DFT results

Y3BeGe2 [#62] | r2SCAN+rVV10 | volume of the conventional unit cell 525.1 Å³ | number of formula units Z 4
CoPtCu [#129] | DFT-r2SCAN | volume of the conventional unit cell 75.92 Å³ | number of formula units Z 2
Cr4Al2SiC [P-6m2] | DFT-r2SCAN (remark: doubtful) | volume of the conventional unit cell (Z = 2) 200.3 Å³
Hf10FeSnSb4 [#97] | DFT-r2SCAN | volume of the conventional unit cell (Z = 2) 671.0 Å³ | volume per atom 20.97 Å³
CdSbP [C2] | DFT-PBEsol | volume of the conventional unit cell 309.5 Å³ | number of formula units Z 4 | volume per atom 25.79 Å³
BaRhIn2 [#63] | DFT-r2SCAN | volume of the conventional unit cell 419.2 Å³ | number of atoms in the cell 16 | volume per atom 26.20 Å³
Ba2MgCd3Sb4 [C222] | DFT-PBEsol | volume of the conventional unit cell 591.3 Å³ | number of formula units Z 2
NaAcPb2S4 [#119] | DFT-r2SCAN | volume of the conventional unit cell (Z = 2) 428.5 Å³ | volume per atom 26.78 Å³
WSnTe4 [#8] | r2SCAN+rVV10 | volume of the conventional unit cell 329.1 Å³ | number of formula units Z 2
Hf4Rh3Zn [#139] | DFT-r2SCAN | volume of the conventional unit cell (Z = 2) 281.4 Å³ | volume per atom 17.59 Å³
SrAgIn2Sn [#107] | DFT-r2SCAN | volume of the conventional unit cell (10 atoms) 270.5 Å³
Sc2Ni2Sn [#127] | DFT-r2SCAN | volume of the conventional unit cell 168.2 Å³ | number of formula units Z 2 | volume per atom 16.82 Å³
Pb4SnS5 [#166] | DFT-r2SCAN | volume of the conventional unit cell (hexagonal axes, Z = 3) 787.2 Å³
PrSmO2Te [#129] | DFT-r2SCAN | volume of the conventional unit cell (Z = 2) 211.8 Å³
Rb2AgInBr6 [#225] | PET-MAD-S 1.6 (machine-learned potential) | volume of the conventional unit cell (Z = 4) 1318 Å³ | volume per atom 32.96 Å³
fluorite-type silica | DFT-PBE | volume of the conventional unit cell (Z = 4) 96.34 Å³
FePtSi [#62] | DFT-r2SCAN | volume of the conventional unit cell (Z = 4) 164.8 Å³
ScTaRe2 [Fm-3m] | DFT-r2SCAN | volume of the conventional unit cell 262.7 Å³ | number of formula units Z 4
MgIn2Ga [#11] | DFT-r2SCAN | volume of the conventional unit cell 1115 Å³ | number of formula units Z 12
Li7Be4Si3B [#215] | DFT-r2SCAN | volume of the conventional unit cell 171.3 Å³ | number of atoms in the cell 15 | volume per atom 11.42 Å³
Hf6AlSiC4 [#187] | PET-MAD-S 1.6 (machine-learned potential) | volume of the conventional unit cell 177.7 Å³ | number of atoms in the cell 12 | volume per atom 14.81 Å³
Ta3NbC4 [#221] | DFT-PBE | volume of the conventional unit cell (8 atoms) 89.83 Å³ | volume per atom 11.23 Å³
Nb6NiCu [#200] | SevenNet-l3i5 (machine-learned potential) | volume of the conventional unit cell 134.2 Å³ | number of atoms in the cell 8
Cr2AlB2 [Pmmn] | DFT-PBE | volume of the conventional unit cell 95.30 Å³ | number of atoms in the cell 10
zirconium germanate [#88] | rVV10 | volume of the conventional unit cell (Z = 4) 262.1 Å³
Al2InGa3Sb6 [#157] | DFT-PBEsol | volume of the conventional unit cell 357.2 Å³ | number of formula units Z 1
Cs3NiAlO5 [#63] | r2SCAN+U | volume of the conventional unit cell (40 atoms) 905.2 Å³
Hf2PbSiO8 [#119] | DFT-PBEsol | volume of the conventional unit cell (Z = 2) 293.8 Å³
La3BiTe2 [#65] | DFT-r2SCAN | volume of the conventional unit cell 843.1 Å³ | number of atoms in the cell 24
In2AlSb3 [#119] | DFT-PBE | volume of the conventional unit cell (12 atoms) 411.3 Å³
Ba2CuPtO6 [#164] | DFT-r2SCAN | volume of the conventional unit cell 143.7 Å³ | number of formula units Z 1
Pb3STe2 [#164] | PET-OMAD-S (machine-learned potential) | volume of the conventional unit cell (Z = 1) 184.2 Å³ | volume per atom 30.70 Å³